Calculated properties

- gallium(II) oxide (P4_2/m): r²SCAN total spin moment 0.00 μB/formula unit
- MgCo4Zn (F-43m): r²SCAN total spin moment 6.7 μB/formula unit
- SbS2 (P-3m1): rev-vdW-DF2 total spin moment 0.00 μB/formula unit
- stannous iodide (P4_2/mnm): r²SCAN total spin moment 0.00 μB/formula unit
- AgCu2Co (P-6m2): r²SCAN (remark: another spin order may be lower) total spin moment 1.85 μB/formula unit
- EuZnAsF (P4/nmm): r²SCAN total spin moment 0.00 μB/formula unit
- Mn2Fe3Ga3 (Pmmm): r²SCAN total spin moment 13.49 μB/formula unit
- Cs5GdS4 (P4_2mc): GGA-PBE total spin moment 7.0 μB/formula unit